## InCuSSe (I212121)
CHGNet 0.3.0 (machine-learned potential) results
frequency of the lowest Γ-point optical mode (negative values denote imaginary frequencies): 31.50 cm^-1

## NbRhGe (F-43m), +1% uniaxial strain along [110]
PBEsol results
frequency of the lowest Γ-point optical mode (negative values denote imaginary frequencies): 198.8 cm^-1

## InPdIrSc (I-4m2)
MACE-MPA-0 (machine-learned potential) results
frequency of the lowest Γ-point optical mode (negative values denote imaginary frequencies): 89.26 cm^-1

## φ-In2Ag (I4/mcm)
LDA results
frequency of the lowest Γ-point optical mode (negative values denote imaginary frequencies): 53.54 cm^-1

## GaAgMg2Te4 (I-42m)
AM05 results
frequency of the lowest Γ-point optical mode (negative values denote imaginary frequencies): 38.66 cm^-1

## Ga4PtRu2 (I4/mmm)
PBEsol results
frequency of the lowest Γ-point optical mode (negative values denote imaginary frequencies): 34.52 cm^-1

## WTaS2Se2 (P3m1)
rVV10 results
frequency of the lowest Γ-point optical mode (negative values denote imaginary frequencies): 19.20 cm^-1

## Ga3PtBa (I4mm)
PET-OMAD-S (machine-learned potential) results
frequency of the lowest Γ-point optical mode (negative values denote imaginary frequencies): 71.03 cm^-1

## Al2PdIr2FeTi2 (P-4m2)
PBEsol results
frequency of the lowest Γ-point optical mode (negative values denote imaginary frequencies): 97.86 cm^-1

## magnesium germanium nitride (MgGeN2) (I-42d)
vdW-DF results
frequency of the lowest Γ-point optical mode (negative values denote imaginary frequencies): 234.1 cm^-1

## Ga3Al2N3P2 (R3m)
PBEsol results
frequency of the lowest Γ-point optical mode (negative values denote imaginary frequencies): 61.41 cm^-1

## EuFCl (P4/nmm)
PBEsol results
frequency of the lowest Γ-point optical mode (negative values denote imaginary frequencies): 78.54 cm^-1

## SnGeSi (P3m1), (0001) plane strained biaxially by +1%
r2SCAN results
frequency of the lowest Γ-point optical mode (negative values denote imaginary frequencies): 48.23 cm^-1

## WNbSSe3 (P3m1)
r2SCAN+D3(BJ) results
frequency of the lowest Γ-point optical mode (negative values denote imaginary frequencies): 22.62 cm^-1

## Mn5Co2 (C2/c)
r2SCAN results
frequency of the lowest Γ-point optical mode (negative values denote imaginary frequencies): 146.0 cm^-1

## AgHS (Aem2), (100) plane strained biaxially by +0.75%
PET-OMat-S+D3(BJ) (machine-learned potential) results
frequency of the lowest Γ-point optical mode (negative values denote imaginary frequencies): 40.88 cm^-1